{"compound": "CMo2Nb3", "space_group": "P4/nmm", "method": "r2SCAN", "cell volume [Å³]": 181.0, "number of formula units Z": 2}
{"compound": "N4NbTaV2", "space_group": "Pmm2", "method": "PBE", "cell volume [Å³]": 78.99, "number of formula units Z": 1}
{"compound": "(C2H7N)(C2N2S4)", "space_group": "P1", "method": "r2SCAN+D4", "cell volume [Å³]": 255.4, "number of atoms in the cell": 18, "volume per atom [Å³]": 14.19}
{"compound": "ScCmO3", "space_group": "Pnma", "method": "r2SCAN", "cell volume (20 atoms) [Å³]": 256.8, "volume per atom [Å³]": 12.84}
{"compound": "C4H6N2S3", "space_group": "P21/c", "method": "HSE06+D3", "cell volume [Å³]": 1520, "number of formula units Z": 8}
{"compound": "H12N3OPSn6", "space_group": "R3m", "method": "rVV10", "cell volume (hexagonal axes) [Å³]": 1125, "number of formula units Z": 3}
{"compound": "zinc(II) oxide", "space_group": "R3m", "method": "r2SCAN+rVV10", "cell volume (hexagonal axes, Z = 12) [Å³]": 280.7}
{"compound": "BaCo2O5Y", "space_group": "P4/mmm", "method": "PBE", "cell volume [Å³]": 112.3, "number of formula units Z": 1, "volume per atom [Å³]": 12.48}
{"compound": "wurtzite aluminium arsenide", "space_group": "P63mc", "method": "PET-OMat-S+D3(BJ) (machine-learned potential)", "cell volume [Å³]": 91.02, "number of atoms in the cell": 4}
{"compound": "Hf3Cu2Ge3", "space_group": "Cmcm", "method": "r2SCAN+rVV10", "cell volume (32 atoms) [Å³]": 518.1, "volume per atom [Å³]": 16.19}
{"compound": "FeGaMn4", "space_group": "C2/m", "method": "r2SCAN", "remark": "doubtful", "cell volume (12 atoms) [Å³]": 159.5}
{"compound": "GaHfZn", "space_group": "P-6m2", "method": "PBEsol", "cell volume [Å³]": 48.87, "number of formula units Z": 1, "volume per atom [Å³]": 16.29}
{"compound": "InGaSSe2", "space_group": "Cc", "method": "PBEsol", "cell volume (Z = 4) [Å³]": 599.7, "volume per atom [Å³]": 29.99}
{"compound": "CuGaS4Zn2", "space_group": "I-42m", "method": "PET-OMat-S (machine-learned potential)", "cell volume (16 atoms) [Å³]": 314.2}
{"compound": "carbon disulphide", "space_group": "C2/c", "method": "HSE06+D3(BJ)", "cell volume (Z = 4) [Å³]": 316.1}
{"compound": "Cd5Se2Te3", "space_group": "R3m", "method": "PET-OMat-S (machine-learned potential)", "cell volume (hexagonal axes) [Å³]": 1011, "number of atoms in the cell": 30}
{"compound": "Ge3SiVW", "space_group": "Amm2", "method": "r2SCAN", "cell volume [Å³]": 172.3, "number of formula units Z": 2}
{"compound": "As3Sb", "space_group": "Cm", "method": "r2SCAN+rVV10", "cell volume (8 atoms) [Å³]": 204.0}
{"compound": "FeN2Sr2", "space_group": "C2/m", "method": "r2SCAN", "cell volume (Z = 4) [Å³]": 366.2}
{"compound": "Mo2Ta3NbAl2C6", "space_group": "Pm", "method": "r2SCAN", "cell volume [Å³]": 162.7, "number of formula units Z": 1}
{"compound": "AlInP2", "space_group": "P-4m2", "method": "r2SCAN", "cell volume [Å³]": 91.86, "number of formula units Z": 1}
{"compound": "ORhZr3", "space_group": "Cmcm", "method": "r2SCAN", "cell volume (Z = 4) [Å³]": 335.8}
{"compound": "Al3GaP3Sb", "space_group": "Amm2", "method": "BEEF-vdW", "cell volume [Å³]": 368.3, "number of formula units Z": 2}
{"compound": "AlGa2Sb3", "space_group": "I-4m2", "method": "PET-MAD-S 1.6 (machine-learned potential)", "cell volume [Å³]": 349.5, "number of formula units Z": 2, "volume per atom [Å³]": 29.12}